At the PET-OMAD, quasi-harmonic to first order (on a structure that the potential relaxed and DFT didn't) level, CuPt-ordered InSb0.5As0.5 shows an orientationally averaged coefficient of linear thermal expansion α at 300 K from a machine-learned interatomic potential of 4.6 ppm/K, a mean linear thermal expansion coefficient from 300 to 1000 K predicted by a machine-learning potential of 4.9 ppm/K, a MLIP-predicted mode-averaged Gruneisen parameter at T = 300 K of 0.50, an a-axis CTE at 300 K (MLIP) of 5.0 ppm/K, a linear thermal expansion coefficient along the b axis at 300 K from a machine-learned potential of 5.0 ppm/K and a thermal expansion coefficient along the c axis at 300 K from a machine-learned potential of 3.9 ppm/K.

At the a learned potential, quasi-harmonic to first order, on a structure that the potential relaxed and DFT didn't level, NaAgS in Cmcm shows an orientationally averaged coefficient of linear thermal expansion α at 300 K from a machine-learned interatomic potential of 31.2 ppm/K, a MLIP-predicted mode-averaged Gruneisen parameter at T = 300 K of 1.35, a constant-volume temperature derivative of pressure at 300 K from a machine-learned force field of 2.55 MPa/K, an a-axis CTE at 300 K (MLIP) of 32.6 ppm/K, a linear thermal expansion coefficient along the b axis at 300 K from a machine-learned potential of -1.7 ppm/K and a thermal expansion coefficient along the c axis at 300 K from a machine-learned potential of 62.8 ppm/K.

At the a learned potential, quasi-harmonic to first order, on a structure that the potential relaxed and DFT didn't level, Ho2O10Yb7 in Cmcm, no. 63 shows an orientationally averaged coefficient of linear thermal expansion α at 300 K from a machine-learned interatomic potential of 11.9 ppm/K, a mean linear thermal expansion coefficient from 300 to 1000 K predicted by a machine-learning potential of 13.0 ppm/K, a MLIP-predicted mode-averaged Gruneisen parameter at T = 300 K of 1.55, a constant-volume temperature derivative of pressure at 300 K from a machine-learned force field of 3.98 MPa/K, an a-axis CTE at 300 K (MLIP) of 11.2 ppm/K and a linear thermal expansion coefficient along the b axis at 300 K from a machine-learned potential of 11.8 ppm/K.

According to a learned potential, quasi-harmonic to first order, on a structure that the potential relaxed and DFT didn't, CaPdPrZn3 in Cm, no. 8 has an orientationally averaged coefficient of linear thermal expansion α at 300 K from a machine-learned interatomic potential of 17.0 ppm/K, a mean linear thermal expansion coefficient from 300 to 1000 K predicted by a machine-learning potential of 17.4 ppm/K, a MLIP-predicted mode-averaged Gruneisen parameter at T = 300 K of 1.64 and a constant-volume temperature derivative of pressure at 300 K from a machine-learned force field of 3.16 MPa/K.

At the PET-MAD, quasi-harmonic to first order, on a structure that the potential relaxed and DFT didn't level, InPaRh2 in Fm-3m, no. 225 shows an orientationally averaged coefficient of linear thermal expansion α at 300 K from a machine-learned interatomic potential of 12.0 ppm/K, a mean linear thermal expansion coefficient from 300 to 1000 K predicted by a machine-learning potential of 12.2 ppm/K, a MLIP-predicted mode-averaged Gruneisen parameter at T = 300 K of 2.64, a constant-volume temperature derivative of pressure at 300 K from a machine-learned force field of 5.71 MPa/K, an a-axis CTE at 300 K (MLIP) of 12.0 ppm/K and a linear thermal expansion coefficient along the b axis at 300 K from a machine-learned potential of 12.0 ppm/K.

At the a learned potential, quasi-harmonic to first order, on a structure that the potential relaxed and DFT didn't level, Ag2MgPd4Pr2 in C2/m, no. 12 shows an orientationally averaged coefficient of linear thermal expansion α at 300 K from a machine-learned interatomic potential of 15.5 ppm/K, a mean linear thermal expansion coefficient from 300 to 1000 K predicted by a machine-learning potential of 15.8 ppm/K, a MLIP-predicted mode-averaged Gruneisen parameter at T = 300 K of 2.10 and a constant-volume temperature derivative of pressure at 300 K from a machine-learned force field of 4.39 MPa/K.

According to PET-MAD, quasi-harmonic to first order (on a structure that the potential relaxed and DFT didn't), LiNbTe2 in P6_3/mmc, no. 194 has an orientationally averaged coefficient of linear thermal expansion α at 300 K from a machine-learned interatomic potential of 15.1 ppm/K, a MLIP-predicted mode-averaged Gruneisen parameter at T = 300 K of 1.32, an a-axis CTE at 300 K (MLIP) of 7.9 ppm/K, a linear thermal expansion coefficient along the b axis at 300 K from a machine-learned potential of 7.9 ppm/K and a thermal expansion coefficient along the c axis at 300 K from a machine-learned potential of 29.6 ppm/K.

At the PET-OMAD, quasi-harmonic to first order (on a structure that the potential relaxed and DFT didn't) level, orthorhombic InO4V shows an orientationally averaged coefficient of linear thermal expansion α at 300 K from a machine-learned interatomic potential of 5.0 ppm/K, a mean linear thermal expansion coefficient from 300 to 1000 K predicted by a machine-learning potential of 6.3 ppm/K, a MLIP-predicted mode-averaged Gruneisen parameter at T = 300 K of 0.50, an a-axis CTE at 300 K (MLIP) of 1.3 ppm/K, a linear thermal expansion coefficient along the b axis at 300 K from a machine-learned potential of 5.3 ppm/K and a thermal expansion coefficient along the c axis at 300 K from a machine-learned potential of 8.3 ppm/K.

At the a learned potential, quasi-harmonic to first order, on a structure that the potential relaxed and DFT didn't level, K2P3 in Fmmm, no. 69 shows an orientationally averaged coefficient of linear thermal expansion α at 300 K from a machine-learned interatomic potential of 28.9 ppm/K, a MLIP-predicted mode-averaged Gruneisen parameter at T = 300 K of 1.35, a constant-volume temperature derivative of pressure at 300 K from a machine-learned force field of 1.82 MPa/K, an a-axis CTE at 300 K (MLIP) of 39.7 ppm/K, a linear thermal expansion coefficient along the b axis at 300 K from a machine-learned potential of 23.2 ppm/K and a thermal expansion coefficient along the c axis at 300 K from a machine-learned potential of 24.0 ppm/K.

At the a learned potential, quasi-harmonic to first order, on a structure that the potential relaxed and DFT didn't level, HgInNi2 in Fm-3m, no. 225 shows an orientationally averaged coefficient of linear thermal expansion α at 300 K from a machine-learned interatomic potential of 16.6 ppm/K, a mean linear thermal expansion coefficient from 300 to 1000 K predicted by a machine-learning potential of 17.0 ppm/K, a MLIP-predicted mode-averaged Gruneisen parameter at T = 300 K of 2.53, a constant-volume temperature derivative of pressure at 300 K from a machine-learned force field of 6.79 MPa/K, an a-axis CTE at 300 K (MLIP) of 16.6 ppm/K and a linear thermal expansion coefficient along the b axis at 300 K from a machine-learned potential of 16.6 ppm/K.

According to a learned potential, quasi-harmonic to first order, on a structure that the potential relaxed and DFT didn't, ZnGeAs2 in I-42d has an orientationally averaged coefficient of linear thermal expansion α at 300 K from a machine-learned interatomic potential of 6.6 ppm/K, a mean linear thermal expansion coefficient from 300 to 1000 K predicted by a machine-learning potential of 7.1 ppm/K, a MLIP-predicted mode-averaged Gruneisen parameter at T = 300 K of 0.83, a constant-volume temperature derivative of pressure at 300 K from a machine-learned force field of 1.42 MPa/K, an a-axis CTE at 300 K (MLIP) of 7.4 ppm/K and a linear thermal expansion coefficient along the b axis at 300 K from a machine-learned potential of 7.4 ppm/K.

At the PET-MAD, quasi-harmonic to first order, on a structure that the potential relaxed and DFT didn't level, Al2Hf6Ir in P-62m, no. 189 shows an orientationally averaged coefficient of linear thermal expansion α at 300 K from a machine-learned interatomic potential of 6.9 ppm/K, a mean linear thermal expansion coefficient from 300 to 1000 K predicted by a machine-learning potential of 7.2 ppm/K, an a-axis CTE at 300 K (MLIP) of 7.4 ppm/K and a linear thermal expansion coefficient along the b axis at 300 K from a machine-learned potential of 7.4 ppm/K.